Calculated properties

Hf2 Ir1 Mn3 in R-3m, #166 / r2SCAN (remark: the magnetic order is undecided) / total spin moment 0.00 μB/formula unit
Ge1 Ta2 V3 in R-3m, #166 / r2SCAN / total spin moment 0.00 μB/formula unit